Computed values

Calculations on Ti7VC4 (R3m) with PBEsol (remark: doubtful) yield a phonon-limited in-plane resistivity ρab at 300 K of 54.33 μΩ·cm, a c-axis ρe-ph at 300 K of 72.33 μΩ·cm, a total EPC strength λ of 0.196 and an electron mean free path λ (300 K) of 7.007 nm.
With PBEsol, we obtain for CaNiSiGe2 (I4mm, #107) (at the lattice parameters of CaPtSiGe2) a phonon-limited in-plane resistivity ρab at 300 K of 19.93 μΩ·cm, a c-axis ρe-ph at 300 K of 29.06 μΩ·cm, a total EPC strength λ of 0.481 and an electron mean free path λ (300 K) of 7.016 nm.
Calculations on Zr2TiC3 (I4/mmm) with PBEsol yield a phonon-limited in-plane resistivity ρab at 300 K of 23.28 μΩ·cm, a c-axis ρe-ph at 300 K of 21.29 μΩ·cm, a total EPC strength λ of 0.203 and an electron mean free path λ (300 K) of 16.28 nm.
With PBEsol, we obtain for Hf2Ti2C3 (I4/mmm) (on the lattice of Hf2Mo2C3) a phonon-limited in-plane resistivity ρab at 300 K of 44.10 μΩ·cm, a c-axis ρe-ph at 300 K of 34.13 μΩ·cm, a total EPC strength λ of 0.269 and an electron mean free path λ (300 K) of 6.834 nm.
Calculations on TaV2W3C3 (P3m1, #156) with r2SCAN yield a phonon-limited in-plane resistivity ρab at 300 K of 16.52 μΩ·cm, a c-axis ρe-ph at 300 K of 19.36 μΩ·cm, a total EPC strength λ of 0.375 and an electron mean free path λ (300 K) of 6.922 nm.
Calculations on HfAgPtZn (I-4m2, #119) (at the lattice parameters of HfRhPtZn) with r2SCAN yield a phonon-limited in-plane resistivity ρab at 300 K of 26.26 μΩ·cm, a c-axis ρe-ph at 300 K of 41.88 μΩ·cm, a total EPC strength λ of 0.427 and an electron mean free path λ (300 K) of 5.282 nm.
With r2SCAN, we obtain for Sc3C (P6_3/mcm, #193) a phonon-limited in-plane resistivity ρab at 300 K of 99.26 μΩ·cm, a c-axis ρe-ph at 300 K of 35.45 μΩ·cm, a total EPC strength λ of 0.416 and an electron mean free path λ (300 K) of 2.289 nm.
With PBEsol, we obtain for ZrIr2Li (P4/mmm) (on the lattice of ZrIr2Zn) a phonon-limited in-plane resistivity ρab at 300 K of 17.02 μΩ·cm, a c-axis ρe-ph at 300 K of 36.41 μΩ·cm, a total EPC strength λ of 0.524 and an electron mean free path λ (300 K) of 6.589 nm.
With r2SCAN, we obtain for HfCdZn (P4/nmm) (on the lattice of HfAgZn) a phonon-limited in-plane resistivity ρab at 300 K of 42.71 μΩ·cm, a c-axis ρe-ph at 300 K of 68.04 μΩ·cm, a total EPC strength λ of 0.880 and an electron mean free path λ (300 K) of 3.324 nm.
Calculations on PtAu2Zn (P4mm, #99) with r2SCAN yield a phonon-limited in-plane resistivity ρab at 300 K of 5.316 μΩ·cm, a c-axis ρe-ph at 300 K of 5.079 μΩ·cm, a total EPC strength λ of 0.247 and an electron mean free path λ (300 K) of 20.55 nm.
With r2SCAN, we obtain for SrMgPd2Ga (I-4m2, #119) a phonon-limited in-plane resistivity ρab at 300 K of 11.11 μΩ·cm, a c-axis ρe-ph at 300 K of 17.48 μΩ·cm, a total EPC strength λ of 0.315 and an electron mean free path λ (300 K) of 11.72 nm.
Calculations on Ir5LiAl4 (P4/mmm, #123) (at the lattice parameters of Ir5ZnAl4) with PBEsol yield a phonon-limited in-plane resistivity ρab at 300 K of 3.638 μΩ·cm, a c-axis ρe-ph at 300 K of 4.202 μΩ·cm, a total EPC strength λ of 0.164 and an electron mean free path λ (300 K) of 41.24 nm.
When unstrained Ir (Fm-3m) is measured, the electron–phonon coupling constant is 0.33 (by McMillan's formula, from Tc and Debye temperature, assuming mu* = 0.13). When unstrained Ir (ccp, Fm-3m) is measured, the resistivity is 4.71 μΩ cm (273 K). When unstrained Ir (fcc, Fm-3m) is measured, the resistivity is 5.3 μΩ cm (273 K). Calculations on fcc iridium (Fm-3m, #225) (+1.6% (111) biaxial strain, out-of-plane dimension fixed) with r2SCAN yield a phonon-limited in-plane resistivity ρab at 300 K of 5.669 μΩ·cm, a c-axis ρe-ph at 300 K of 5.692 μΩ·cm, a total EPC strength λ of 0.482 and an electron mean free path λ (300 K) of 7.218 nm.
Calculations on Zr2S (P6_3/mmc, #194) with PBEsol yield a phonon-limited in-plane resistivity ρab at 300 K of 57.64 μΩ·cm, a c-axis ρe-ph at 300 K of 36.50 μΩ·cm, a total EPC strength λ of 0.286 and an electron mean free path λ (300 K) of 5.468 nm.
With r2SCAN, we obtain for CuGaAl (P4/nmm) a phonon-limited in-plane resistivity ρab at 300 K of 5.777 μΩ·cm, a c-axis ρe-ph at 300 K of 6.356 μΩ·cm, a total EPC strength λ of 0.355 and an electron mean free path λ (300 K) of 16.60 nm.
Calculations on TiTaAlC (P6_3mc, #186) with PBEsol yield a phonon-limited in-plane resistivity ρab at 300 K of 14.11 μΩ·cm, a c-axis ρe-ph at 300 K of 15.72 μΩ·cm, a total EPC strength λ of 0.187 and an electron mean free path λ (300 K) of 13.48 nm.
With r2SCAN, we obtain for AgNi2InSb (P3m1, #156) a phonon-limited in-plane resistivity ρab at 300 K of 9.446 μΩ·cm, a c-axis ρe-ph at 300 K of 27.19 μΩ·cm, a total EPC strength λ of 0.224 and an electron mean free path λ (300 K) of 12.24 nm.
With PBEsol, we obtain for LaRhBN (P4/nmm, #129) (remark: doubtful) a phonon-limited in-plane resistivity ρab at 300 K of 16.16 μΩ·cm and a total EPC strength λ of 0.294.